Crystal & Symmetry & Method & Result \\
\hline
orthorhombic HfNbMo6 & Amm2 & r2SCAN & magnitude of the Nb quadrupole coupling constant 5.50 MHz; highest zero-field quadrupole resonance frequency of the Nb nuclei 0.872 MHz \\
rhombohedral Cs4PtAs2 & R-3m & HSE06 & largest sphere-integrated Pt moment magnitude 0.52 μB; largest sphere-integrated As moment magnitude 0.20 μB \\